Simulation summary

According to DFT (r2SCAN), substitutional N on the O site in rutile germania (space group P42/mnm) has a transition level above valence band (0/-1) of 1.41 eV. At the hybrid DFT (HSE06) level, interstitial Al in InAlN2 (space group Pna21) (remark: further charges may be stable) shows a transition level above valence band (+3/+2) of 2.38 eV, a transition level below conduction band (+3/+2) of 0.40 eV, a transition level above valence band (+2/+1) of 2.57 eV, a transition level below conduction band (+2/+1) of 0.21 eV, a transition level above valence band (+1/0) of 2.75 eV and a transition level below conduction band (+1/0) of 0.03 eV. At the r2SCAN with HSE06 band edges level, Mg on Li's site in Li4SeO5 (space group C2/c) (site 8f at 0.2 0.34 0.15) shows a transition level above valence band (+1/0) of 3.44 eV, a transition level below conduction band (+1/0) of 1.37 eV, a transition level above valence band (0/-1) of 3.51 eV and a transition level below conduction band (0/-1) of 1.29 eV. At the hybrid DFT (HSE06) level, a S antisite on the Hg site in Hg3Rb2S4 (space group Ibam) (remark: further charges may be stable; From another starting structure this defect rearranged the whole cell, so a lower form exists, its energies are upper limits, and its levels may be wrong) shows a transition level above valence band (+2/+1) of 0.83 eV, a transition level below conduction band (+2/+1) of 1.89 eV, a transition level above valence band (+1/0) of 1.02 eV and a transition level below conduction band (+1/0) of 1.71 eV. At the r2SCAN with HSE06 band edges level, substitutional C on the P site in BaGe2P2 (space group P42mc) shows a transition level above valence band (0/-1) of 0.34 eV and a transition level below conduction band (0/-1) of 0.91 eV. According to DFT (r2SCAN), Ga on Hf's site next to Si on Hf's site in HfZrO4 (space group Pc) (an ordered alloy) (remark: the host may rearrange around Ga_Hf–Si_Hf(+1)) has a transition level above valence band (+1/0) of 0.04 eV. At the r2SCAN+rVV10 with HSE06 band edges level, substitutional In on the Cd site in Ag2CdS2Se2Sn (space group Fmm2) shows a transition level above valence band (+1/0) of 0.89 eV and a transition level below conduction band (+1/0) of 0.02 eV. According to hybrid DFT (HSE06), substitutional W on the Nb site in fergusonite lutetium niobate (space group C2/c) has a transition level above valence band (+1/0) of 3.79 eV, a transition level below conduction band (+1/0) of 1.43 eV, a transition level above valence band (0/-1) of 4.67 eV and a transition level below conduction band (0/-1) of 0.55 eV. At the r2SCAN+rVV10 with HSE06 band edges level, substitutional N on the Se site in Ag2CdSe3SiTe (space group Cm) (site 2a at 0.85 0 0.7) shows a transition level above valence band (0/-1) of 0.10 eV and a transition level below conduction band (0/-1) of 1.11 eV. At the hybrid DFT (HSE06) level, substitutional Mo on the As site in As2O5 (arsenic(V) oxide) (space group P212121) (site 4a at 0.12 0.65 0.9) shows a transition level above valence band (+1/0) of 2.48 eV, a transition level below conduction band (+1/0) of 1.29 eV, a transition level above valence band (0/-1) of 3.63 eV and a transition level below conduction band (0/-1) of 0.13 eV. According to r2SCAN with HSE06 band edges, a Zn antisite on the Se site in BeSe4Zn3 (space group I-42m) has a transition level above valence band (-1/-2) of 2.91 eV and a transition level below conduction band (-1/-2) of 0.07 eV. According to hybrid DFT (HSE06), a pair made of an interstitial H atom and an interstitial H atom in theta-aluminum oxide has a transition level above valence band (+2/0) of 3.45 eV, a transition level below conduction band (+2/0) of 3.12 eV, a transition level above valence band (0/-2) of 5.07 eV and a transition level below conduction band (0/-2) of 1.50 eV. At the hybrid DFT (HSE06) level, a S vacancy in CuS5Sb2Sc (space group Cmc21) (site 4a at 0 0.15 0.43) (remark: further charges may be stable) shows a transition level above valence band (+2/0) of 0.80 eV and a transition level below conduction band (+2/0) of 0.78 eV. According to r2SCAN with HSE06 band edges, Li on Cd's site in Cu2CdSiTeSe3 (space group Cm) has a transition level above valence band (0/-1) of 0.06 eV and a transition level below conduction band (0/-1) of 1.32 eV. When Si (Fd-3m) is measured, the defect level below the conduction band is 0.032 eV (for Na, donor, interstitial, ion-implanted, annealed 670 C). At the r2SCAN with HSE06 band edges level, an interstitial Na atom in Si (silicon) shows a transition level above valence band (+1/0) of 1.12 eV and a transition level below conduction band (+1/0) of 0.03 eV. At the r2SCAN with HSE06 band edges level, Ni on Ga's site in wurtzite GaN (space group P63mc) (remark: further charges may be stable) shows a transition level above valence band (0/-1) of 2.11 eV and a transition level below conduction band (0/-1) of 1.08 eV. At the r2SCAN with HSE06 band edges level, substitutional Sn on the In site in chalcopyrite copper indium sulfide shows a transition level above valence band (+1/0) of 1.14 eV and a transition level below conduction band (+1/0) of 0.05 eV. According to hybrid DFT (HSE06), a Sb vacancy in BiO6SbSn (space group P312) (remark: further charges may be stable) has a transition level above valence band (-3/-5) of 1.43 eV and a transition level below conduction band (-3/-5) of 2.01 eV. At the DD-RSH-CAM level, an O vacancy in Be2K2Na4O5 (space group P42/mnm) (site 2a at 0 0 0) (remark: further charges may be stable) shows a transition level above valence band (+2/+1) of 3.80 eV, a transition level below conduction band (+2/+1) of 2.83 eV, a transition level above valence band (+1/0) of 4.83 eV and a transition level below conduction band (+1/0) of 1.79 eV. According to DD-RSH-CAM, a Te vacancy in chalcopyrite lithium aluminum telluride (remark: further charges may be stable) has a transition level above valence band (+2/0) of 1.26 eV, a transition level below conduction band (+2/0) of 2.29 eV, a transition level above valence band (0/-2) of 2.95 eV and a transition level below conduction band (0/-2) of 0.59 eV. According to r2SCAN+rVV10 with HSE06 band edges, an interstitial H atom in CuGaLa2Se5 (space group Cmc21) has a transition level above valence band (+1/-1) of 1.16 eV and a transition level below conduction band (+1/-1) of 0.25 eV. According to hybrid DFT (HSE06), interstitial Dy in Dy2O3 (space group Ia-3) (remark: 4f levels left out) has a transition level above valence band (+3/+2) of 3.98 eV, a transition level below conduction band (+3/+2) of 1.50 eV, a transition level above valence band (+2/+1) of 4.57 eV, a transition level below conduction band (+2/+1) of 0.91 eV, a transition level above valence band (+1/0) of 4.74 eV and a transition level below conduction band (+1/0) of 0.74 eV. At the r2SCAN+rVV10 with HSE06 band edges level, substitutional Br on the Se site in Se2TeY2 (space group Immm) shows a transition level above valence band (+1/0) of 2.11 eV and a transition level below conduction band (+1/0) of 0.03 eV. At the DFT (r2SCAN) level, Sn on Ga's site next to a vacancy of Zn in InGaZnO4 (space group P2/m) (an ordered alloy) (remark: the host may rearrange around Sn_Ga–v_Zn(+2); a lower state of Sn_Ga–v_Zn(+2) may be missing) shows a transition level above valence band (+2/-1) of -0.03 eV. According to DD-RSH-CAM, a Pd vacancy in BaDy2O5Pd (space group P4/mbm) (remark: 4f levels left out) has a transition level above valence band (0/-2) of 1.55 eV and a transition level below conduction band (0/-2) of 3.58 eV. According to DD-RSH-CAM, a Se vacancy in B2BaSe6 (space group Cmce) (site 16g at 0.21 0.19 0.59) has a transition level above valence band (+2/+1) of 0.37 eV, a transition level below conduction band (+2/+1) of 2.84 eV, a transition level above valence band (+1/0) of 0.59 eV and a transition level below conduction band (+1/0) of 2.63 eV. According to DFT (r2SCAN), substitutional Cl on the O site in amorphous O-Nb (28.6 at.% Nb, balance O) (mean over sites) (remark: the same calculation in HSE06 failed its lab check; a learned potential made the glass) has a transition level above valence band (+1/0) of 2.94 eV, a transition level above valence band (0/-1) of 3.08 eV and a transition level above valence band (+1/-1) of 3.01 eV. At the hybrid DFT (HSE06) level, interstitial O in BaSO4 (space group Pnma) shows a transition level above valence band (+2/+1) of 0.34 eV, a transition level below conduction band (+2/+1) of 7.78 eV, a transition level above valence band (+1/0) of 1.35 eV, a transition level below conduction band (+1/0) of 6.77 eV, a transition level above valence band (0/-1) of 3.26 eV and a transition level below conduction band (0/-1) of 4.85 eV. At the hybrid DFT (HSE06) level, a P vacancy in AsPSnZn (space group I212121) shows a transition level above valence band (+1/0) of 0.44 eV, a transition level below conduction band (+1/0) of 0.70 eV, a transition level above valence band (0/-1) of 0.71 eV and a transition level below conduction band (0/-1) of 0.43 eV. At the hybrid DFT (HSE06) level, substitutional Ni on the W site in 2H-tungsten disulfide (space group P63/mmc) shows a transition level above valence band (0/-1) of 0.66 eV, a transition level below conduction band (0/-1) of 0.92 eV, a transition level above valence band (-1/-2) of 1.35 eV and a transition level below conduction band (-1/-2) of 0.23 eV. At the hybrid DFT (HSE06) level, substitutional O on the N site in Ga2MgN4Si (space group I-42m) (remark: further charges may be stable) shows a transition level above valence band (+1/0) of 4.15 eV and a transition level below conduction band (+1/0) of 0.05 eV. At the DFT (r2SCAN) level, a pair made of an interstitial Li atom and substitutional S on the O site in m-hafnia (remark: S_O–Li_i(+5) may not be converged; a level of S_O–Li_i may be missing) shows a transition level above valence band (+5/+3) of 0.53 eV.